Calculated properties

crystal, symmetry, system, theory, remark, average vF [10⁵ m/s]
Ni3Al, #65, -, rSCAN, doubtful, 2.485
ScRhNiCu, #216, -, WC, -, 3.085
YCu2Sn, #225, -, DFT (PBEsol), doubtful, 8.875
AgIn2Sn, #8, -, BEEF-vdW, -, 9.280
Au2AgAl, #123, -, DFT-LDA, doubtful, 9.737
BaSn, #194, on the lattice of BaBi, optPBE-vdW, -, 2.410
PuRh3, #221, -, r2SCAN-L, -, 1.471
MgAu2Ga, Fm-3m, +2.4% biaxial strain in the (001) plane, r2SCAN+D4, doubtful, 11.43
PtGe, #194, on the lattice of NiGe, DFT (PBEsol), doubtful, 11.19
TiN, #194, at 1.5 GPa, HSE06 hybrid DFT, doubtful, 7.180